Calculated properties

Calculations on HgCd₃InTe₅I (space group R3c, no. 161) with HSE06 hybrid DFT yield a net moment per formula unit of 0.00 μB.
With r²SCAN+D4, we obtain for IrBi₂ (space group P1̄, no. 2) a total spin moment of 0.00 μB per formula unit.
Calculations on Pb₃O₂Br₂ (space group Pnma, no. 62) with r²SCAN+rVV10 yield a total magnetic moment of 0.00 μB per formula unit.
With DFT-LDA, we obtain for PtNi₂ (space group Cmmm, no. 65) (remark: doubtful; another spin order may be lower) a total spin moment of 1.26 μB per formula unit.
Calculations on ScTi₂V₃Ga₃C₃ (space group Cmc2₁, no. 36) with r2SCAN meta-GGA yield a magnetic moment of 0.00 μB per formula unit.
With r2SCAN meta-GGA, we obtain for Tc₄Co₁₁Ge₅ (space group R3̄m, no. 166) a magnetic moment of 23.29 μB/formula unit.
With r²SCAN+rVV10, we obtain for Rb2Ni3As4 (space group Fmmm) a net moment of 0.00 μB per formula unit.
Calculations on LaAu₂Sn (space group Fm3̄m, no. 225) with r2SCAN meta-GGA yield a net moment of 0.00 μB/formula unit.
Calculations on Fe₄Ni₁₅Si (space group P4/mmm, no. 123) with r2SCAN meta-GGA (remark: the magnetic order is undecided) yield a total magnetic moment of 22.11 μB per formula unit.
With r2SCAN meta-GGA, we obtain for AuSe2 (space group Pa-3) a total spin moment per formula unit of 0.00 μB.
With r2SCAN meta-GGA, we obtain for TbNiIn2 (space group Cmcm) (remark: 4f moments left out) a magnetic moment of 0.00 μB per formula unit.
With r²SCAN+U, we obtain for Rb₃Sr₂UO₆ (space group C2/m, no. 12) a magnetic moment of 1.00 μB per formula unit.
Calculations on Fe₅Pt₄Ni (space group P4/mmm, no. 123) with HSE12s (remark: another spin order may be lower) yield a total magnetic moment per formula unit of 18.96 μB.
Calculations on PdSiSe (space group Pca2₁, no. 29) with DFT (PBEsol) yield a net moment of 0.00 μB/formula unit.
With r²SCANh, we obtain for Cu₂HgGeSeS₃ (space group Cm, no. 8) a magnetic moment of 0.00 μB/formula unit.
With r2SCAN meta-GGA, we obtain for Al2H3F3 (space group R-3) a total spin moment per formula unit of 0.00 μB.